Simulation summary

## C12H10N2O4SZn (C2/c), (011) surface, ending in H (out of CH3) over N (out of HNO), CH (out of C2H), C (out of C2H), H, HO (out of HNO), CH2 (out of CH3) and H, from the bulk band edges
r²SCAN+rVV10 results
surface EA: 4.06 eV

## tetragonal perovskite SrZrO3 (101) surface, outermost layer half a plane of SrO, subsurface O, from the bulk band edges
r2SCAN results
surface EA: 2.33 eV

## monoclinic double perovskite Sr2ScNbO6 (001) surface, outermost layer 2 O, subsurface ScNb, from the bulk band edges
r2SCAN results
surface EA: 2.66 eV

## ZnSiO3 (010) surface (#30), 14.4-Å-thick slab
r²SCAN+D3(BJ)-ATM results
surface EA: 3.48 eV

## Zn5S4Se (I-4m2), (100) surface, 5.7 Å film
HSE06 results
surface EA: 3.21 eV

## Cu2HgGeTeS3 (Cm), (110) surface, ending in half a plane of Hg over Te, from the bulk band edges
r2SCAN results
surface EA: 4.25 eV

## Sb2SeS2, sheet, -1.5% biaxial strain in its plane
HSE06@PBE results
EA: 3.87 eV

## CuAl2Si2O7F2 (010) surface (#62), outermost layer F, subsurface Al, from the bulk band edges
HSE06 results
surface EA: 6.19 eV

## ordered Cd0.5Zn0.5S (110) surface (#122), 7.9-Å-thick slab
HSE06 results
surface EA: 3.63 eV

## NaAg3O2 (011) surface (#72), outermost layer half a plane of Na, subsurface O, from the bulk band edges
r2SCAN results
surface EA: 3.05 eV

## phenakite-type Li2BeF4 (21-31) surface, outermost layer Li, subsurface Li and 3 F, from the bulk band edges
HSE06 results
surface EA: 0.27 eV

## AgZn2InS4 (I-42m), (110) surface, ending in AgInS2 over Zn2S2, from the bulk band edges
r2SCAN results
surface EA: 4.40 eV

## luzonite-type In0.25Ga0.75P (110) surface, outermost layer P, subsurface 2 Ga, from the bulk band edges
HSE06 results
surface EA: 3.73 eV

## BeSnAsP (I212121), (110) surface, ending in P over BeSn, from the bulk band edges
r2SCAN results
surface EA: 4.18 eV

## Y2S2Se (100) surface (#71), 12.0-Å-thick slab
r2SCAN results
surface EA: 3.15 eV

## AgGaTeS (110) surface (#24), outermost layer S, subsurface AgGa, from the bulk band edges
r²SCAN+rVV10 results
surface EA: 4.61 eV

## ZrNF (011) surface (#14), outermost layer F, subsurface ZrN2, from the bulk band edges
r2SCAN results
surface EA: 2.61 eV

## MgCN2 (10-14) surface (#166), outermost layer N, subsurface MgC, from the bulk band edges
HSE06 results
surface EA: 1.71 eV

## C10H8CoN6O4S2 (P-1), (111) surface, ending in H over CHO, CN (out of CHN) and CHN, from the bulk band edges
r²SCAN+rVV10 results
surface EA: 3.60 eV

## In3GaSe3S, neutral Se-on-S antisite in a sheet, 32-atom cell
r²SCAN+D3(BJ)-ATM results
remark: doubtful
EA: 4.27 eV

## CaSn2Te3 (100) surface (#71), 11.2-Å-thick slab
HSE03 results
surface EA: 3.68 eV

## triclinic BiNiO3 (112) surface, outermost layer O, subsurface O and 2 O, from the bulk band edges
r²SCAN+U results
surface EA: 5.50 eV

## Sr3(AsO4)2 (01-12) surface (#166), outermost layer O, subsurface Sr, O and As, from the bulk band edges
r2SCAN results
surface EA: 1.69 eV

## CsC2O2 (100) surface (#12), outermost layer Cs, subsurface 2 O, from the bulk band edges
r2SCAN results
surface EA: 0.74 eV